r2SCAN run on Mg₃SSe₂ in No. 71 finished: conventional cell volume = 234.2 Å³, number of formula units Z = 2
r2SCAN run on titanium silicide (Ti₈Si) in No. 65 finished: conventional cell volume (Z = 8) = 1218 Å³, volume per atom = 16.92 Å³
MACE-MPA-0 (machine-learned potential) run on Ni-Zn compound Ni₇Zn₃ in No. 12 finished: conventional cell volume = 231.8 Å³, number of formula units Z = 2, volume per atom = 11.59 Å³
rev-vdW-DF2 run on PbAs₂O₂F₈ in No. 2 finished: conventional cell volume (Z = 1) = 195.1 Å³
PET-OMat-S (machine-learned potential) run on CoBaSe₂O₈ in No. 12 finished: conventional cell volume = 384.1 Å³, number of formula units Z = 2
r2SCAN run on CdMg₃Te₂S₂ in No. 35 finished: conventional cell volume = 452.8 Å³, number of formula units Z = 2, volume per atom = 28.30 Å³
PET-OMAD-S (machine-learned potential) run on ordered In₀.₄Ga₀.₄Al₀.₂As in No. 160 finished: conventional cell volume (hexagonal axes, 30 atoms) = 748.7 Å³
PBEsol run on Na-Ga compound Na₃Ga in No. 123 finished: conventional cell volume = 114.0 Å³, number of atoms in the cell = 4